DFT results

Task: estimate the DFT-r2SCAN result for YTiRuSi₂ (#119).
Answer: electric field gradient Vzz at Ru 5.05 ×10²¹ V/m², asymmetry parameter of the electric field gradient at Ru 0.00, absolute value of the nuclear quadrupole coupling constant of ruthenium 56.2 MHz, position of the highest-frequency peak in the ruthenium NQR spectrum 16.9 MHz, electric field gradient Vzz at Si -2.38 ×10²¹ V/m² and asymmetry parameter of the electric field gradient at Si 0.58

Task: estimate the r²SCAN+U result for K₂AcPuO₆ (#14).
Answer: formation energy per atom -2.66 eV/atom

Q: What does PBEsol+DMFT at 600 K with a fixed double counting give for VFe₄Co (#123)?
A: The proportion of states on the magnetic ions at the poorer edge of the DMFT band gap, defined as 0 if the gap is absent or set by a broad band is 0.00 % and the mean persistent Fe moment (DMFT) is 1.66 Bohr magnetons.

Task: estimate the DFT-HSE06 result for Nb₁₁Mo (#71) (on the lattice of V11Mo) (remark: doubtful: it relaxed to a cell whose proportions differ from the given one's by over 8%).
Answer: DOS within ~0.4 eV of EF 0.676 states/eV per atom

Task: estimate the DFT-r2SCAN result for Ta₅Mo₄Rh (#123).
Answer: closest Ta–Mo contact distance 2.74 Å and closest Ta–Rh contact distance 2.78 Å

Task: estimate the DFT-r2SCAN result for Y₂PdCu₃ (#25).
Answer: electric field gradient Vzz at Pd 7.28 ×10²¹ V/m², asymmetry parameter of the electric field gradient at Pd 0.23, absolute value of the nuclear quadrupole coupling constant of palladium 116 MHz and position of the highest-frequency peak in the palladium NQR spectrum 34.5 MHz

Task: estimate the DFT-r2SCAN result for CaMgAsBr (#129) (remark: without LO-TO splitting).
Answer: highest phonon wavenumber at q = 0 (without LO–TO splitting) 284 cm^-1

Task: estimate the DFT-HSE06 result for hexagonal tungsten disilicide.
Answer: calculated minimum direct band gap 1.156 eV

Q: What does r²SCAN+rVV10 with HSE06 band edges give for the Hg vacancy (V(Hg)) in Mg₂HgSe₃ (#9)?
A: The (-/2-) double acceptor level above the valence band is 1.36 eV and the (-/2-) double acceptor level below the conduction band is 0.84 eV.

Task: estimate the DFT-HSE06 result for a Te-on-Cd antisite defect (Te(Cd)) in ordered Mg₀.₂Cd₀.₈Te (#119) (site 4e at 0 0 0.4).
Answer: (2+/+) double donor level above the valence band 0.24 eV, (2+/+) double donor level below the conduction band 1.62 eV, (+/0) donor level above the valence band 0.45 eV, donor ionization energy (+/0) 1.41 eV, (0/2-) transition level above the valence band 1.44 eV and (0/2-) transition level below the conduction band 0.42 eV

Task: estimate the DFT-HSE06 result for K₂SrI₂Cl₂ (#139).
Answer: calculated minimum direct band gap 4.76 eV, calculated band gap with SOC 4.43 eV and calculated lowest direct energy gap with spin–orbit effects 4.43 eV

Q: What does r²SCAN+rVV10 with HSE06 band edges give for ZnSe(110) on a ZnIn₂Se₄(100) substrate?
A: The valence band step from ZnIn₂Se₄ to ZnSe is 0.09 eV and the conduction band step from ZnIn₂Se₄ to ZnSe is 0.62 eV.

Q: What does r²SCAN+SOC give for SrCaMnF₆ (#149)?
A: The total spin magnetisation (μ₀M_spin) is 0.42 T.

Q: What does DFT-r2SCAN give for Fe2Rh5Pt (I4/mmm) (remark: metallic, and in good metals electrons carry most of the heat)?
A: The Pugh's ratio B/G is 1.96, the compressional wave velocity is 5.78 km/s, the S-wave velocity VS is 3.18 km/s, the average sound speed v_avg is 3.55 km/s, the Debye temperature θD is 442 K and the minimal lattice thermal conductivity (k_min) is 1.2 W/(m·K).

Task: estimate the DFT-HSE06 result for Y replacing La (Y(La)) in a-LaAlO₃ (remark: this method missed its lab check; a learned potential made the glass; only 2 of 6 sites gave a value).
Answer: std. dev. over sites, vertical level vs. VBM, +1 → 0 0.74 eV

Q: What does r²SCAN+rVV10 with HSE06 band edges give for MgO(100) on a LaBr₃(101̄1) substrate?
A: The valence band step from LaBr₃ to MgO is 1.49 eV and the conduction band step from LaBr₃ to MgO is 3.78 eV.